compound	symmetry	method	remark	result
TaVO4	P2/c	r2SCAN+U	-	mean V spin magnetic moment including the spin polarization it induces 2 Bohr magnetons
WFeSi	Pnma	r2SCAN meta-GGA	-	mean Fe spin magnetic moment including the spin polarization it induces 1.98 Bohr magnetons
Sn2VF6	C2/c	r2SCAN+U	-	mean V spin magnetic moment including the spin polarization it induces 3 Bohr magnetons
TlHg2MnCl8	P-1	r2SCAN+U+rVV10	-	mean Mn spin magnetic moment including the spin polarization it induces 4 Bohr magnetons
RbEuSb	P4/nmm	r2SCAN+U	-	mean Eu spin magnetic moment including the spin polarization it induces 6.96 Bohr magnetons
Na3Cd2FeO6	C2/m	r2SCAN+U	-	mean Fe spin magnetic moment including the spin polarization it induces 3 Bohr magnetons
CsGdCoO3	Cmcm	r2SCAN meta-GGA	-	mean Gd spin magnetic moment including the spin polarization it induces 6.97 Bohr magnetons; mean Co spin magnetic moment including the spin polarization it induces 2.97 Bohr magnetons
Mn2Fe(CN)6	P-31m	r2SCAN meta-GGA	-	mean Mn spin magnetic moment including the spin polarization it induces 5 Bohr magnetons
AuCrGeSe3	Cmcm	r2SCAN meta-GGA	-	mean Cr spin magnetic moment including the spin polarization it induces 3 Bohr magnetons
GdY(PO4)2	I-4m2	r2SCAN meta-GGA	-	mean Gd spin magnetic moment including the spin polarization it induces 7 Bohr magnetons
Rb2MgNiF6	P4/mmm	r2SCAN+U	-	mean Ni spin magnetic moment including the spin polarization it induces 2 Bohr magnetons
Nb2Co2Ni	Immm	r2SCAN meta-GGA	-	mean Co spin magnetic moment including the spin polarization it induces 0.71 Bohr magnetons
Ca5Co2N6	C2/c	r2SCAN meta-GGA	-	mean Co spin magnetic moment including the spin polarization it induces 3.72 Bohr magnetons
CoSn(SO4)2	P-1	r2SCAN+U	-	mean Co spin magnetic moment including the spin polarization it induces 3 Bohr magnetons
orthorhombic Li2FeCl4	Imma	r2SCAN+U	-	mean Fe spin magnetic moment including the spin polarization it induces 4 Bohr magnetons
Na2Mn2Cl7	C2/m	r2SCAN+U+rVV10	-	mean Mn spin magnetic moment including the spin polarization it induces 4.5 Bohr magnetons
RbTlAgF6	C2	r2SCAN meta-GGA	-	mean Ag spin magnetic moment including the spin polarization it induces 1 Bohr magnetons
MnInTaO6	P4_2nm	r2SCAN+U	-	mean Mn spin magnetic moment including the spin polarization it induces 3 Bohr magnetons
DyMn4Al8	I4/mmm	r2SCAN meta-GGA	With all its spins parallel, the crystal lies 23 meV per spin above this order in r2SCAN, which is far less than in the model. So its spins don't follow the model, and none of these values can be relied on	mean Mn spin magnetic moment including the spin polarization it induces 2.53 Bohr magnetons
AgBiF5	C2/c	r2SCAN meta-GGA	-	mean Ag spin magnetic moment including the spin polarization it induces 0.90 Bohr magnetons
VNi	Pmma	r2SCAN meta-GGA	The state that began with all its spins parallel has moments of quite other sizes, and lies 51 meV per spin above this order in r2SCAN, which is far less than in the model. So its spins don't follow the model, and none of these values can be relied on	mean V spin magnetic moment including the spin polarization it induces 1.09 Bohr magnetons
LaCoAsO6	C2	r2SCAN+U	-	mean Co spin magnetic moment including the spin polarization it induces 1 Bohr magnetons
szomolnokite (FeSO4·H2O)	C2/c	r2SCAN+U	-	mean Fe spin magnetic moment including the spin polarization it induces 4 Bohr magnetons
CuMn4O8	C2/m	r2SCAN meta-GGA	-	mean Cu spin magnetic moment including the spin polarization it induces 0.77 Bohr magnetons
ZnNiHfO4	Imma	r2SCAN+U	-	mean Ni spin magnetic moment including the spin polarization it induces 2 Bohr magnetons
LaFe2Ga2C	P4/mmm	r2SCAN meta-GGA	-	mean Fe spin magnetic moment including the spin polarization it induces 2.04 Bohr magnetons
MnFe2F6	P4_2/mnm	r2SCAN+U	-	mean Mn spin magnetic moment including the spin polarization it induces 5 Bohr magnetons; mean Fe spin magnetic moment including the spin polarization it induces 4 Bohr magnetons